Simulation summary

Formula	Space group	Theory	Result
Br$_8$Li$_3$Pa	R-3m, #166	r2SCAN + spin-orbit coupling	valence-band spin splitting 0.00 meV; valence-band linear Rashba/Dresselhaus spin-splitting coefficient 0.00 eV Å; conduction-band spin splitting 0.00 meV; SOC-induced spin-splitting parameter α (conduction band) 0.00 eV Å
Al$_2$Cl$_8$NaRb	R-3, #148	r2SCAN + spin-orbit coupling	valence-band spin splitting 0.00 meV; valence-band linear Rashba/Dresselhaus spin-splitting coefficient 0.00 eV Å; conduction-band spin splitting 0.00 meV; SOC-induced spin-splitting parameter α (conduction band) 0.00 eV Å
FrHS	I4/m, #87	r2SCAN + spin-orbit coupling	valence-band spin splitting 0.00 meV; valence-band linear Rashba/Dresselhaus spin-splitting coefficient 0.00 eV Å; conduction-band spin splitting 0.00 meV; SOC-induced spin-splitting parameter α (conduction band) 0.00 eV Å
NaTlCeF6	P-31c	r2SCAN + spin-orbit coupling	valence-band spin splitting 0.00 meV; valence-band linear Rashba/Dresselhaus spin-splitting coefficient 0.00 eV Å; conduction-band spin splitting 0.00 meV; SOC-induced spin-splitting parameter α (conduction band) 0.00 eV Å
Cl$_6$HfHg$_3$Se$_2$	P-3m1, #164	r2SCAN + spin-orbit coupling	valence-band spin splitting 0.00 meV; valence-band linear Rashba/Dresselhaus spin-splitting coefficient 0.00 eV Å; conduction-band spin splitting 0.00 meV; SOC-induced spin-splitting parameter α (conduction band) 0.00 eV Å
Ag(NH3)I	P21/m	r2SCAN + spin-orbit coupling	valence-band spin splitting 0.00 meV; valence-band linear Rashba/Dresselhaus spin-splitting coefficient 0.00 eV Å; conduction-band spin splitting 0.00 meV; SOC-induced spin-splitting parameter α (conduction band) 0.00 eV Å
BaCaOsO6	P312	r2SCAN + spin-orbit coupling	valence-band spin splitting 0.00 meV; conduction-band spin splitting 0.00 meV; SOC-induced spin-splitting parameter α (conduction band) 0.08 eV Å
yttrium scandate	P6$_3$cm, #185	r2SCAN + spin-orbit coupling	valence-band spin splitting 0.00 meV; conduction-band spin splitting 0.00 meV
BiIRa$_2$	R-3m, #166	r2SCAN + spin-orbit coupling	valence-band spin splitting 0.00 meV; valence-band linear Rashba/Dresselhaus spin-splitting coefficient 0.00 eV Å; conduction-band spin splitting 0.00 meV; SOC-induced spin-splitting parameter α (conduction band) 0.00 eV Å
GaRb$_3$Se$_3$	C2/m, #12	r2SCAN + spin-orbit coupling	valence-band spin splitting 0.00 meV; valence-band linear Rashba/Dresselhaus spin-splitting coefficient 0.00 eV Å; conduction-band spin splitting 0.00 meV; SOC-induced spin-splitting parameter α (conduction band) 0.00 eV Å
C$_{12}$H$_{16}$OSi	P2$_1$, #4	r2SCAN + spin-orbit coupling	valence-band spin splitting 0.00 meV; conduction-band spin splitting 0.00 meV
Cl$_6$Cs$_2$MgZn	R-3m, #166	r2SCAN + spin-orbit coupling	valence-band spin splitting 0.00 meV; valence-band linear Rashba/Dresselhaus spin-splitting coefficient 0.00 eV Å; conduction-band spin splitting 0.00 meV; SOC-induced spin-splitting parameter α (conduction band) 0.00 eV Å